First-principles data

SnSiSe3 (P21/c) | r2SCAN+rVV10 shifted to the HSE06 gap | refractive index in the long-wavelength limit 2.82 | ε_∞ 7.95 | real part of the complex refractive index at 589 nm 3.20 | zero-frequency electronic birefringence Δn(0) 0.182 | 589 nm birefringence 0.454 | optical absorption edge at 1 μm⁻¹ (direct transitions only) 2.23 eV
CrLaBaO4 (I4mm), at 300 K | r2SCAN+U | ω at 50% κ_ph accumulation 53 cm-1 | ω at 90% κ_ph accumulation 299 cm-1
amorphous Ni75Cu17Si8 | r2SCAN (remark: a learned potential made the glass) | density 8.659 g cm⁻³ | average CN 12.225 | average distance between bonded atoms 2.482 Å | per-atom formation energy 0.017 eV per atom
K2SnHfSe4 (P2/m), +2.25% shear strain between [100] and [010] | HISS+SOC | calculated E_g^dir 0.884 eV | E_strained − E_unstrained 1.427 meV/atom | shearing stress 0.721 GPa
NaSr2CuTi2Ta2O12 (P42/n) | r2SCAN | compression modulus 174 GPa
calcium titanate-type magnesium aluminate, +1.5% uniaxial strain along [100] | rigid-ion Morse (force field) | E_strained − E_unstrained 2.467 meV/atom | uniaxial stress σ (positive in tension) 6.095 GPa
La4Pd3Zn (Pmm2) | r2SCAN | mean atoms-in-molecules (AIM) basin volume for La 24.7 Å3 | mean atoms-in-molecules (AIM) basin volume for Pd 28.4 Å3 | mean atoms-in-molecules (AIM) basin volume for Zn 25.4 Å3
cubic Sr3BiN(110)/cubic AgI(110) junction | r2SCAN+rVV10 with HSE06 band edges | valence band lineup (Sr3BiN measured from AgI) 2.23 eV | conduction band lineup (Sr3BiN measured from AgI) 0.677 eV
Ti3WHfC5 (R3m), neutral missing Ti atom (V_Ti) (site 3 of 3), 40-atom cell | PBEsol | density of electronic states g(E) within roughly 0.4 eV on either side of the Fermi level 0.329 states/eV per atom
Ca5Si3 (I4/mcm) | r2SCAN + SOC (remark: The undoped crystal's own electrons and holes change the coefficient by 10 μV/K or more up to 10²¹ per cm³ at 300 K, up to 10²¹ at 600 K and up to 10²¹ at 900 K, and the second set's often at heavier doping and lower temperature too. Those values, of which some even have their sign reversed, hang on the overlap, and on giving electrons and holes the same relaxation time. r2SCAN can close a real gap. HSE06 gives these bands no gap) | intrinsic Seebeck coefficient along the a axis at 300 K -14 μV K⁻¹ | intrinsic Seebeck coefficient along the a axis at 600 K -41 μV K⁻¹ | intrinsic Seebeck coefficient along the a axis at 900 K -56 μV K⁻¹ | intrinsic Seebeck coefficient along the c axis at 300 K 60 μV K⁻¹ | intrinsic Seebeck coefficient along the c axis at 600 K 67 μV K⁻¹ | intrinsic Seebeck coefficient along the c axis at 900 K 65 μV K⁻¹
lithium hexafluorozirconate (P-31m) | SCAN | ΔE_f -3.72 eV per atom
GaTlI4 (P21/c) | r2SCAN+rVV10 | vibrational free energy at 50 K 12 meV/atom | vibrational free energy at 100 K -1 meV/atom | vibrational free energy at 200 K -41 meV/atom | vibrational free energy at 298 K -92 meV/atom | vibrational free energy at 600 K -295 meV/atom | vibrational free energy at 1000 K -625 meV/atom
RuTa3 (Fm-3m) | PBEsol | mean atomic volume 16.3 Å³ per atom
TiAlTa2C4 (P2/m) | PET-MAD-S 1.6 (machine-learned potential) | mean atomic volume 10.5 Å³ per atom
Cs3RbMn2Cl9 (P-3m1) | HSE06 | calculated band-gap energy 0.00 eV
RbCsAs (Pmma) | HSE06 | calculated direct gap E_g^dir 0.21 eV
Ag2ZnIn2S5 (Cm), Ag on Zn's site, in the growth that favours it most | r2SCAN with HSE06 band edges | defect formation enthalpy with the Fermi energy at midgap 0.13 eV
C4H12B10O4 (P-1) | r2SCAN+rVV10 | calculated direct gap E_g^dir 4.94 eV
amorphous As48Se52 | r2SCAN+rVV10 (remark: a learned potential made the glass; this method failed its lab check; its conductivities tend to be low) | κ_AF at 600 K 0.156 W m-1 K-1
TaSeS (P-3m1) | r2SCAN+rVV10 | principal EFG component V_zz at the Ta site -15.7 ×10²¹ V/m² | EFG asymmetry (Ta) 0.00 | modulus of the tantalum nuclear quadrupole coupling e²Qq/h 1207 MHz | highest zero-field quadrupole resonance frequency of the Ta nuclei 259 MHz | principal EFG component V_zz at the Se site -7.35 ×10²¹ V/m² | EFG asymmetry (Se) 0.00
gold(I) sulfide (Pn-3m) | r2SCAN | electron band mass 0.26 m0
Ni2PdCo5 (R3m) | SOGGA | density of electronic states g(E) within roughly 0.2 eV on either side of the Fermi level 1.213 states/eV per atom | spin polarization near the Fermi level -72.89 % | maximum atom-resolved spin moment 1.739 μB
CdPb2O2Cl2 (C2/m), electrons | r2SCAN + SOC | peak thermoelectric power factor per relaxation time at 300 K 6.7 ×10¹⁰ W/(m K² s) | peak thermoelectric power factor per relaxation time at 600 K 16 ×10¹⁰ W/(m K² s) | peak thermoelectric power factor per relaxation time at 900 K 25 ×10¹⁰ W/(m K² s)
Ni4TbP2 (P42/mnm) | r2SCAN | distance between the nearest nickel and phosphorus atoms 2.29 Å | distance between the nearest terbium and phosphorus atoms 2.79 Å